Computed values

Q: What does DFT (PBEsol) give for SnPb<sub>3</sub>S<sub>4</sub> (No. 221)?
A: The unit cell volume is 201.4 Å³ and the number of atoms in the cell is 8.